* intermetallic ReAl₆ [No. 63]: r2SCAN meta-GGA imaginary part of the interband dielectric function at 0.5 eV 26, imaginary part of the interband dielectric function at 0.75 eV 30, imaginary part of the interband dielectric function at 1 eV 22, imaginary part of the interband dielectric function at 1.25 eV 21, imaginary part of the interband dielectric function at 1.5 eV 24, imaginary part of the interband dielectric function at 2 eV 30
* intermetallic Ti₂Pd₃Ag [No. 99]: r2SCAN meta-GGA imaginary part of the interband dielectric function at 3 eV 21, imaginary part of the interband dielectric function at 5 eV 7.8
* intermetallic Pt₅Cu₆Zn [No. 71]: r2SCAN meta-GGA imaginary part of the interband dielectric function at 3 eV 11, imaginary part of the interband dielectric function at 5 eV 5.2
* CeEuP₂ (cerium europium phosphide) [No. 166]: r2SCAN+rVV10 imaginary part of the interband dielectric function at 3 eV 8.0, imaginary part of the interband dielectric function at 5 eV 7.8
* intermetallic La₂AgAl₃ [No. 8]: r2SCAN meta-GGA imaginary part of the interband dielectric function at 3 eV 13, imaginary part of the interband dielectric function at 5 eV 7.3
* Y2AuB2 [Cmmm]: r2SCAN meta-GGA imaginary part of the interband dielectric function at 0.5 eV 43, imaginary part of the interband dielectric function at 0.75 eV 26, imaginary part of the interband dielectric function at 1 eV 18, imaginary part of the interband dielectric function at 1.25 eV 16, imaginary part of the interband dielectric function at 1.5 eV 10, imaginary part of the interband dielectric function at 2 eV 6.6
* CsEuS₂ (cesium europium sulfide) [No. 194]: r2SCAN+rVV10 imaginary part of the interband dielectric function at 0.5 eV 1.8, imaginary part of the interband dielectric function at 0.75 eV 2.2, imaginary part of the interband dielectric function at 1 eV 1.9, imaginary part of the interband dielectric function at 1.25 eV 1.9, imaginary part of the interband dielectric function at 1.5 eV 1.9, imaginary part of the interband dielectric function at 2 eV 1.6
* Ba3ScTi2O9 [P-3m1]: r2SCAN meta-GGA imaginary part of the interband dielectric function at 3 eV 0.15, imaginary part of the interband dielectric function at 5 eV 4.8